Calculated properties

Compound, Symmetry, Method, Result
La2CBr2, No. 164, r2SCAN+D4, volume of the unit cell (5 atoms) 143.2 Å³; volume per atom 28.63 Å³
ReZrS4, No. 8, HSE06+D3(BJ), unit cell volume 218.5 Å³; number of formula units Z 2
InMgYS4, No. 74, r2SCAN, unit-cell volume 654.9 Å³; number of formula units Z 4
BiSnK, No. 186, r2SCAN, conventional cell volume (Z = 2) 232.8 Å³
AgInSe2 (AISe), No. 160, PBEsol, volume of the unit cell (hexagonal axes) 329.7 Å³; number of atoms in the cell 12
TiLaNO2, No. 24, r2SCAN+rVV10, unit cell volume (Z = 4) 244.5 Å³; volume per atom 12.22 Å³
Ni5IrZn2, P-1, r2SCAN, unit cell volume (Z = 2) 185.9 Å³
InLaAlSr, No. 99, PET-MAD-S 1.6 (machine-learned potential), volume of the conventional unit cell (Z = 1) 122.6 Å³